Zn2OS in I-42d, V_S
functional: r2SCAN with HSE06 band edges
remark: further charges may be stable
emission linewidth at 300 K for hole capture by the 0 charge state: 0.56 eV

barium orthophosphate in R-3m, Cl_O, 6c site (0, 0, 0.33)
functional: r2SCAN with HSE06 band edges
remark: further charges may be stable
emission linewidth at 300 K for hole capture by the -1 charge state: 0.92 eV

indium gallium zinc oxide in R3m, Bi_Zn
functional: HSE06
remark: further charges may be stable
free-to-bound emission linewidth at 300 K (electron capture in charge state +2): 0.59 eV

Ac3Si2S8I in C2/c, S_I
functional: r2SCAN+rVV10 with HSE06 band edges
free-to-bound emission linewidth at 300 K (electron capture in charge state 0): 0.66 eV